DFT results

Crystal & Space group & Theory & Result \\
\hline
LaCrAl4 & Pmma & r²SCAN & site moments (Cr) 2.59 μB \\
PtAlRhO$_6$ & P-31c, #163 & r²SCAN & site moments (Pt) 0.16 μB; site moments (Rh) 0.53 μB; site moments (O) 0.18 μB \\
EuMgF$_4$ & Cmcm, #63 & r²SCAN & site moments (Eu) 6.80 μB \\
ZrNi5 & Cmmm & r²SCAN & site moments (Zr) -0.07 μB \\
La$_2$MgIn$_2$ & P4/mbm, #127 & r²SCAN & site moments (La) 0.07 μB; site moments (Mg) 0.04 μB \\
HfFe4In & F-43m & r²SCAN & site moments (Hf) -0.56 μB; site moments (Fe) 2.56 μB; site moments (In) -0.09 μB \\
NaPdNp$_2$S$_4$ & Cmcm, #63 & r²SCAN & site moments (Pd) -0.16 μB; site moments (Np) 3.37 μB \\
CaLaSn & P4/nmm & r²SCAN & site moments (Ca) 0.14 μB; site moments (La) 0.26 μB; site moments (Sn) -0.07 μB \\